Calculated properties

Crystal; Space group; Theory; Result
lithium cadmium tin telluride Li2CdSnTe4; I-4, No. 82; SOGGA11; "conventional cell volume (Z = 2) 545.6 Å³; volume per atom 34.10 Å³"
rubidium silver cadmium sulfide RbAgCdS2; P21/c, No. 14; r²SCAN+rVV10; conventional cell volume (Z = 8) 975.2 Å³
zirconium titanium cobalt antimonide ZrTiCo2Sb2; Pm, No. 6; DFT-r2SCAN; "conventional cell volume 424.3 Å³; number of formula units Z 4"
CaCo2SbSi; Fmm2, No. 42; DFT-HSE06; "conventional cell volume 335.3 Å³; number of atoms in the cell 20; volume per atom 16.77 Å³"
elemental sulfur; C2/c, No. 15; rev-vdW-DF2; conventional cell volume (40 atoms) 1000 Å³
silver iron fluoride Ag5FeF8; R-3m, No. 166; PBE+U; conventional cell volume (hexagonal axes, 42 atoms) 727.0 Å³
C3NbSi2; P3m1, No. 156; DFT-PBEsol; conventional cell volume (Z = 2) 138.7 Å³
strontium bismuth oxide Sr4BiO7; P21, No. 4; DFT-r2SCAN; "conventional cell volume (24 atoms) 387.8 Å³; volume per atom 16.16 Å³"
CuVCl4; I-4; DFT-PBE; conventional cell volume (12 atoms) 351.0 Å³
copper indium telluride Cu3InTe4; P-4m2, No. 115; DFT-r2SCAN; "conventional cell volume (8 atoms) 220.1 Å³; volume per atom 27.51 Å³"
copper scandium tin oxide CuScSn2O6; Amm2, No. 38; SevenNet-0 (machine-learned potential); "conventional cell volume (Z = 2) 269.8 Å³; volume per atom 13.49 Å³"
Ge2O6Zr; C222, No. 21; DFT-r2SCAN; conventional cell volume (18 atoms) 348.7 Å³
Ti6Mn3TlSn2 intermetallic; Cmmm, No. 65; DFT-PBEsol; "conventional cell volume 382.6 Å³; number of formula units Z 2"
titanium silicide Ti2Si; I4/mcm, No. 140; DFT-r2SCAN; "conventional cell volume 185.1 Å³; number of atoms in the cell 12; volume per atom 15.42 Å³"
MnFePd2; I-4m2; WC; "conventional cell volume (8 atoms) 109.0 Å³; volume per atom 13.62 Å³"
CsRb3TeSSe4; Cm; DFT-HSE06; conventional cell volume (20 atoms) 739.4 Å³